Calculated properties

## SnSi(PO4)2 [C2/m]
r2SCAN results
V_zz(Sn): -7.36 ×10²¹ V/m²
asymmetry parameter of the electric field gradient at Sn: 0.28
V_zz(Si): -1.88 ×10²¹ V/m²
asymmetry parameter of the electric field gradient at Si: 0.32
V_zz(P): -2.77 ×10²¹ V/m²
asymmetry parameter of the electric field gradient at P: 0.02

## Nb4MoN5 [Amm2]
WC results
remark: doubtful: it includes the strain energy of another functional's geometry
ΔH_f: -1.2 eV atom⁻¹

## Ga2TaNb2S6 [R32]
r2SCAN+rVV10 results
ΔH_f: -1.0 eV atom⁻¹

## MgAl2SiN4 [Pc, monoclinic]
G0W0 from r2SCAN results
minimum vertical band gap from one-shot GW with spin-orbit coupling: 6.25 eV
calculated offset of the smallest direct gap above the band gap in G0W0 with SOC: 0.05 eV

## IrPdSn2 [Pmc21, orthorhombic]
r2SCAN results
NN Ir–Sn separation: 2.66 Å
NN Pd–Sn separation: 2.67 Å

## Sr2Pt6SiP [R-3m, rhombohedral]
r2SCAN results
C11: 202 GPa
C12: 103 GPa
C13: 115 GPa
C33: 172 GPa
C44: 34.0 GPa
C14: -11.3 GPa

## tetragonal dicobalt boride (101) deposited on orthorhombic Pd3Te2(010)
r2SCAN+rVV10 results
ideal work of separation: 2.83 J m-2
shortest interatomic distance across the interface: 2.13 Å
Φ(Co2B) − Φ(Pd3Te2): -0.23 eV

## Sn6SiO8 [F-43m, cubic]
PBEsol results
optical constant n at 193 nm: 1.534
Im(ñ) at 193 nm: 1.302
direction-averaged n(0): 2.397
birefringence Δn (n_e − n_o): 0.000

## Ti3NbB4 [Pm, monoclinic]
r2SCAN results
ΔH_f: -0.9 eV atom⁻¹

## NdRu4P12 [Im-3, cubic]
r2SCAN results
ΔH_f: -0.7 eV atom⁻¹

## SrCrN3 [Cmcm, orthorhombic]
r2SCAN+SOC results
orbital moment μ_L of Cr for b-axis magnetisation: -0.008 μB
chromium orbital moment m_orb for S ∥ a: -0.014 μB

## Li3CeSb2 [P-3m1, trigonal]
r2SCAN results
pressure shift rate of the highest-frequency vibrational mode: 11.1 cm-1/GPa
Grüneisen parameter of the highest-frequency mode: 1.29
minimum Grüneisen coefficient of vibrational modes with wavenumbers of at least 50 cm-1: 1.1
elastic bulk modulus: 43 GPa